Computed values

Within DFT (LDA), rock-salt SnAs (space group Fm-3m) (at 2 GPa) is found to have a near-Fermi-level density of states (DOS, window half-width ≈ 0.2 eV) of 0.298 states/eV per atom and an average electron speed at the Fermi level of 15.57 10⁵ m/s.

Within rev-vdW-DF2, SrCu4Ge3 (space group P4/mmm) is found to have a near-Fermi-level density of states (DOS, window half-width ≈ 0.2 eV) of 0.400 states/eV per atom.

Hf2TiRh3 (space group Immm) was studied in DFT-r2SCAN, where its avg. Bader charge (Hf) equals 1.63 e, its avg. Bader charge (Ti) equals 1.49 e and its avg. Bader charge (Rh) equals -1.59 e.

rhombohedral RuPt4 (space group #166) was studied in DFT-r2SCAN, where its bulk modulus B0 equals 283 GPa.

Within DFT-r2SCAN, Sr2LaIn (space group P4mm) is found to have a net magnetization of 0.075 T and a spin polarization of the density of states at the Fermi level of 50 %.

In the lab, CaRuO3 (Pnma) shows a band gap of 0 eV (a metal, no gap). Within DFT-HSE06, rhombohedral CaRuO3 (space group #167) is found to have a calculated electronic band gap of 0.00 eV.

C12H9Cl4N2O2 (space group P-1) was studied in DFT-HSE06, where its calculated smallest direct gap equals 1.27 eV and its calculated band gap in the presence of spin-orbit coupling equals 1.24 eV.

orthorhombic Sm2Pt3Ge5 (space group #72) was studied in DFT-r2SCAN, where its Re εr at 633 nm wavelength equals 0.47 and its imaginary dielectric function ε2(633 nm) equals 19.

C4S6 (space group P21/c) was studied in r2SCAN+rVV10, where its effective mass of electrons along the crystallographic c axis equals 1.3 m_e, its me* along b equals 2.5 m_e and its conduction-band effective mass along the bc-plane normal equals 4.2 m_e.

SnS on HfSeS was studied in r2SCAN+rVV10 with HSE06 band edges (remark: this method failed a lab check: barrier for holes), where its band offset VBM(HfSeS) − VBM(SnS) equals -0.825 eV.

Within r2SCAN+U, rhombohedral La2MgVO6 (space group #148) is found to have a NV (300 K) of 1.4e+21 per cm³, a ΔE to next VB (same spin) of 1.59 eV and an energy distance to the opposite-spin VBM of 1.50 eV.

Within BLYP, a slab model of the (10-10) surface of Mg3Y3Ir2Au (about 13 Å thick, orientation given in the ordered crystal's axes, with lanthanum in place of the outermost yttrium) is found to have a near-Fermi-level density of states (DOS, window half-width ≈ 0.2 eV) of 0.611 states/eV per atom.

Neutral Na on the In site (Na_In) in NaInGe2O6 pyroxene (vs. pure elements, 40 atoms/cell) was studied in MACE-MPA-0 (machine-learned potential), where its defect formation energy equals 3.20 eV.

Within revTPSS, TaAu5 (space group P-62m) is found to have a near-Fermi-level density of states (DOS, window half-width ≈ 0.2 eV) of 0.379 states/eV per atom.

Within DFT-r2SCAN, Y3MgSn2 (space group P-4m2) is found to have a crystal density of 5.29 g/cc, an energy relative to competing phases of 83 meV atom⁻¹, a cohesive energy per atom of 4.10 eV atom⁻¹ and a D(EF) of 0.55 per eV per atom.

Within DFT-r2SCAN, tetragonal Ac2Ge3 (space group #122) is found to have a formation energy of -0.75 eV atom⁻¹.

tetragonal BaSc2O2 (space group #139) was studied in DFT-r2SCAN, where its ρ0λ along c equals 57.84 10⁻¹⁶ Ω m².

trigonal K3HgZn2F9 (space group #164) was studied in DFT-r2SCAN, where its energy above the ground-state hull equals 21 meV atom⁻¹, its cohesive energy per atom equals 3.52 eV atom⁻¹, its crystal density equals 4.64 g/cc and its formation energy with SOC equals -2.592 eV atom⁻¹.

cubic DyCu3Mn4O12 (space group #204) was studied in r2SCAN+U, where its principal component of the electric field gradient at the dysprosium site equals 0.00 ×10²¹ V/m², its principal component of the electric field gradient at the copper site equals -9.24 ×10²¹ V/m², its EFG asymmetry (Cu) equals 0.29, its magnitude of e²qQ/h at the Cu site equals 49.2 MHz, its maximum copper nuclear quadrupole resonance (NQR) frequency equals 24.9 MHz and its principal component of the electric field gradient at the manganese site equals -1.30 ×10²¹ V/m².

Si incorporated on the Ti sublattice (Si_Ti) in brookite (TiO2) (in the growth limit that most favours this defect) was studied in r2SCAN with HSE06 band edges, where its formation energy (charge +3, Fermi level at VBM) equals -1.29 eV.

hexagonal BaSr2Y6O12 (space group #174) was studied in DFT-r2SCAN (remark: signs depend on the cell's orientation), where its linear electrooptic coefficient r22 (electronic only) equals 0.05 pm/V and its linear electrooptic coefficient r11 (electronic only) equals -0.04 pm/V.

The H-vacancy pair (H_i–V_Se) in 2H-WSe2 was studied in DFT-r2SCAN, where its (+/0) charge transition level above the VBM equals 0.28 eV and its (0/−) charge transition level above the VBM equals 0.81 eV.

Within EAM (force field), tetragonal CoNi2 (space group #139) (+0.5% isotropic strain within the (001) plane) is found to have a lowest Γ-point phonon frequency excluding acoustic modes (imaginary reported as negative) of 149.6 cm⁻¹.

Within r2SCAN+rVV10 with HSE06 band edges, F incorporated on the Te sublattice (F_Te) in monoclinic CsAgHfTe3 (space group #11) (Wyckoff site 2e at 0.75, 0.25, 0.43, growth conditions giving the lowest defect formation energy) (remark: further charges may be stable) is found to have an energy of defect formation with the Fermi level at the gap centre of 1.50 eV.